With PBEsol, we obtain for Rh8AgAu [#10] a density of states within about 0.2 eV of the Fermi level of 1.240 states/eV per atom, a shear modulus (Hill average) of 116.7 GPa, a Young's modulus (Hill average) of 303.4 GPa, a Poisson's ratio (Hill average) of 0.299, a longitudinal speed of sound in a polycrystal of 5.546 km/s and a transverse speed of sound in a polycrystal of 2.967 km/s.
Calculations on YBi2O4Br [#123] with r2SCAN with spin–orbit coupling yield a undoped conductivity over relaxation time (900 K) of 0.00040 ×10¹⁸ per Ω m s.
With HSE06, we obtain for K3PmDy2S6 [C2/m] (remark: 4f levels left out) a calculated least direct gap of 3.58 eV.
With r2SCAN, we obtain for Zr3Pd4Ga4 [#71] a reflectance (450 nm) of 51 %, a reflectance (550 nm) of 56 %, a reflectance (633 nm) of 59 % and a reflectance (650 nm) of 59 %.
Calculations on Cs2LaBiS4 [P2/m] with r2SCAN+rVV10 yield an electron mass (along b) of 0.20 m_e, an electron mass (at 16° from [101]) of 0.71 m_e and an electron mass (at 8° from [10−1]) of 1.7 m_e.
Calculations on Sr4BiPI2 [#10] with r2SCAN shifted to the HSE06 gap with spin–orbit coupling yield a refractive index at long wavelengths of 2.46, an electronic permittivity of 6.04, a refractive index at 589 nm of 2.75, a birefringence at long wavelengths of 0.047, a birefringence at 589 nm of 0.243 and an onset of direct absorption at 1 per μm of 1.46 eV.
Calculations on MnGaRhO6 [#102] with r2SCAN+U yield a plasma frequency of 0.19 eV, a rms Fermi velocity of 1.00 ×10⁵ m/s, a lowest plasma frequency of 0.16 eV, a highest plasma frequency of 0.20 eV and a spin polarisation of current of 94 %.
Calculations on In2Al2NP3 [#38] ((001) biaxial strain, ε = -4.5%) with PBEsol yield a lowest optical phonon at the zone centre (negative if imaginary) of 38.98 cm⁻¹.